compound	space group	theory	result
AlIrCoV	F4̄3m, no. 216	r2SCAN	DOS at EF with SOC 0.26 per eV per atom; atomization energy per atom with SOC 5.48 eV per atom
OsLi₆N₄	P4₂/nmc, no. 137	r2SCAN	band gap pressure coefficient -4.3 meV/GPa; calculated band gap volume deformation potential 0.37 eV; calculated derivative of the smallest direct gap with respect to ln V 0.39 eV; logarithmic volume derivative of the magnetic moment 0.05; bulk modulus B 86.9 GPa
Rb2PbCl2F4	I4/mmm	r2SCAN+rVV10	effective mass of holes in the a–b plane 30 mₑ; mh* (∥ c) 8.6 mₑ
AuLaCa₂	Pnma, no. 62	r2SCAN	DOS at EF with SOC 0.88 per eV per atom